DFT results

Cs3Bi2 (space group #15) by r2SCAN+rVV10 → DOS at the Fermi level 0.59 per eV per atom
Nb3Rh2Ir3 (space group #71) by DFT-r2SCAN → DOS at the Fermi level 0.74 per eV per atom
CaIrO3 (space group #148) by DFT-r2SCAN → DOS at the Fermi level 0.079 per eV per atom
Y2Ga2Al (space group P4/mbm) by DFT-r2SCAN → DOS at the Fermi level 0.54 per eV per atom
TaIr4Al3 (space group #123) by DFT-r2SCAN → DOS at the Fermi level 0.21 per eV per atom
CaNb3S6 (space group #182) by DFT-r2SCAN → DOS at the Fermi level 0.38 per eV per atom
BaPd (space group Cmcm) by DFT-r2SCAN → DOS at the Fermi level 0.14 per eV per atom
Pd7InGe2 (space group #139) by DFT-r2SCAN → DOS at the Fermi level 0.30 per eV per atom